Calculations on Ca3Fe4Si4 (I-43m) with r²SCAN yield a mean atomic spin moment of iron including its induced spin density of 2.39 Bohr magnetons.